First-principles data

Within AM05, monoclinic AuCu3Pd [C2/c] (remark: doubtful: it includes the strain energy of another functional's geometry) is found to have a formation energy of -0.10 eV per atom.